Simulation summary

molybdenum manganese carbide (MoMnC) (P21/c, monoclinic) was studied in r²SCAN, where its unit cell volume equals 139.7 Å³, its number of atoms in the cell equals 12 and its volume per atom equals 11.64 Å³.
lutetium bismuth oxide (LuBiO4) (P2/c, monoclinic) was studied in GGA-PBE, where its unit cell volume equals 157.2 Å³, its number of formula units Z equals 2 and its volume per atom equals 13.10 Å³.
Within r²SCAN, silver scandium molybdenum oxide (AgScMoO5) (Pnma, orthorhombic) is found to have a unit cell volume of 476.5 Å³ and a number of formula units Z of 4.
Ga2In2PAs2Sb (Pmm2, orthorhombic) was studied in GGA-PBEsol, where its unit cell volume equals 208.8 Å³ and its number of atoms in the cell equals 8.
Within r2SCAN+D3(BJ)-ATM, Cu2Y4NaKS8 (Amm2, orthorhombic) is found to have a unit cell volume of 699.3 Å³ and a number of atoms in the cell of 32.
intermetallic LiPt3 (P-6m2, hexagonal) was studied in r²SCAN, where its unit cell volume equals 58.28 Å³ and its number of atoms in the cell equals 4.
Within GGA-PBE, intermetallic CsTiCuBi2 (I-4m2, tetragonal) is found to have a unit cell volume (10 atoms) of 324.9 Å³ and a volume per atom of 32.49 Å³.
Within r2SCAN+rVV10, cesium sodium lead chloride (Cs2NaPbCl6) (Fm-3m, cubic) is found to have a unit cell volume of 1231 Å³ and a number of atoms in the cell of 40.
Within rev-vdW-DF2, tin platinum sulfide (SnPtS4) (C2/m, monoclinic) is found to have a unit cell volume (Z = 2) of 253.0 Å³.
Within r²SCAN, intermetallic BaAgAl2 (R-3m, rhombohedral) is found to have a unit cell volume (hexagonal axes) of 324.5 Å³ and a number of formula units Z of 3.
Within HSE, CsPdO6Br (P312) is found to have a unit cell volume of 146.6 Å³ and a number of atoms in the cell of 9.
HgSO4 (C2/c) was studied in r2SCANh, where its unit cell volume equals 361.4 Å³ and its number of atoms in the cell equals 24.
Within r²SCAN, yttrium cobalt carbide (Y2CoC4) (Ibam, orthorhombic) is found to have a unit cell volume (28 atoms) of 361.2 Å³.
barium lutetium yttrium oxide (Ba3Lu2Y2O9) (R3, rhombohedral) was studied in r²SCAN, where its unit cell volume (hexagonal axes, Z = 3) equals 797.8 Å³ and its volume per atom equals 16.62 Å³.
Within r2SCAN+U, yttrium nickel oxide (YNiO3) (R-3, rhombohedral) is found to have a unit cell volume (hexagonal axes, Z = 6) of 315.3 Å³.
Mn5FeIr4 (I41md) was studied in r²SCAN, where its unit cell volume (40 atoms) equals 540.0 Å³ and its volume per atom equals 13.50 Å³.